CaScMgPt2 (I-4m2)
functional: r²SCAN
N_3d(EF) of Ca in states/(eV·Ca atom): 0.24
N_3d(EF) of Sc in states/(eV·Sc atom): 0.70
N_5d(EF) of Pt in states/(eV·Pt atom): 0.11

Sm5Ir2 (C2/c)
functional: r²SCAN
N_5d(EF) of Sm in states/(eV·Sm atom): 1.02
N_5d(EF) of Ir in states/(eV·Ir atom): 0.25

Ta5Mn4Ru (P4/mmm)
functional: r²SCAN
N_5d(EF) of Ta in states/(eV·Ta atom): 0.24
N_3d(EF) of Mn in states/(eV·Mn atom): 0.22
N_4d(EF) of Ru in states/(eV·Ru atom): 0.30

trinickel boride (I-4)
functional: r²SCAN
N_3d(EF) of Ni in states/(eV·Ni atom): 0.74
N_2p(EF) of B in states/(eV·B atom): 0.21